Calculated properties

P-62m TaN(10-11) on Im-3m W(110) by r2SCAN+rVV10 => work of separation (WoS) 4.21 J m⁻², smallest cross-interface atomic separation 1.95 angstrom, contact potential difference V_CPD -0.927 eV
Pm-3m ThRh3(100) on I4/mcm W2B(211) by r2SCAN+rVV10 => work of separation (WoS) 5.68 J m⁻², smallest cross-interface atomic separation 2.09 angstrom, contact potential difference V_CPD -0.06 eV